1. W0.64Ta0.24Cu0.12 metallic glass: DFT-r2SCAN (remark: a learned potential made the glass; not converged) thermopower S at T = 300 K 3.6 μV K⁻¹